M'-LuTaO4 in P2/c, (010) surface, ending in 2 O over Lu; r²SCAN; mean tensile surface stress (τ_11 + τ_22)/2 1.5 N/m
diniobium trioxide (Nb2O3) in C2/c, No. 15, (100) facet, O termination above Nb; r²SCAN; surface formation energy 1.36 J m-2
VPuKCl6 in P-31c, No. 163; HSE; largest sphere-integrated Pu moment magnitude 4.72 Bohr magnetons; largest sphere-integrated V moment magnitude 2.50 Bohr magnetons
thortveitite-type zinc pyrovanadate, conduction electrons; r2SCAN + SOC; maximum PF/τ at room temperature 21 ×10¹⁰ W/(m K² s); maximum PF/τ at 600 K 35 ×10¹⁰ W/(m K² s); maximum PF/τ at 900 K 39 ×10¹⁰ W/(m K² s)
SrCaGaSi in Amm2; r²SCAN; bulk modulus K 43 GPa
GaCuSrGe2 in I-4m2, No. 119; r²SCAN; Ge 4s orbital occupancy per atom 1.4; E_F-referenced center of mass of the occupied Ge 4s partial DOS -9.25 eV; Ge 4p orbital occupancy per atom 3.3; E_F-referenced center of mass of the occupied Ge 4p partial DOS -3.49 eV
BiPb2LiTe4 in P2/m, No. 10; r2SCAN+rVV10; energy above the convex hull 32 meV/atom; cohesive energy (E_coh) 3.07 eV/atom; mass density 7.47 g/cc; formation enthalpy with spin-orbit coupling -0.453 eV/atom
PtLi2Sr in Cmcm, No. 63; r²SCAN; computed energy band gap 0.00 eV
Ga2Cr in P4/mmm, No. 123; r2SCAN + SOC; magnetic anisotropy energy density -0.36 MJ/m³; MCA energy -0.12 meV per magnetic atom
paralaurionite (lead chloride hydroxide); r2SCAN+rVV10; Pb-site V_zz 14.9 ×10²¹ V/m²; EFG asymmetry parameter η at the Pb site 0.84; O-site V_zz 10.4 ×10²¹ V/m²; EFG asymmetry parameter η at the O site 0.06; O quadrupolar coupling constant C_Q (absolute value) 6.42 MHz; highest nuclear quadrupole resonance frequency of oxygen 1.93 MHz
ZnNi3La2 in Fmmm, No. 69; r²SCAN (remark: metallic, and in good metals electrons carry most of the heat); B/G ratio 7.30; longitudinal sound velocity 3.67 km/s; S-wave velocity V_S 1.25 km/s; mean sound speed 1.42 km/s; Debye characteristic temperature 156 K; amorphous limit of the lattice thermal conductivity 0.47 W/m-K
U2ClF6 in C2/m, No. 12; r2SCAN+U; U 6d orbital occupancy per atom 1.0; normalized first moment of the occupied U 6d projected density of states about the VBM -6.73 eV; U 5f orbital occupancy per atom 2.9; normalized first moment of the occupied U 5f projected density of states about the VBM -1.00 eV; Cl 3p orbital occupancy per atom 5.3; normalized first moment of the occupied Cl 3p projected density of states about the VBM -3.76 eV